## InB5N3P3 (space group Amm2)
PBEsol+D3 results
remark: doubtful: it includes the strain energy of another functional's geometry
E_f: 0.11 eV atom⁻¹

## O4RhSb (space group P2/c)
r²SCAN results
E_f: -1.27 eV atom⁻¹

## half-Heusler HfPdSn (space group F-43m)
GGA-PBEsol results
E_f: -0.77 eV atom⁻¹

## AgS2Ti (space group P-3m1)
GGA-PBEsol results
E_f: -0.93 eV atom⁻¹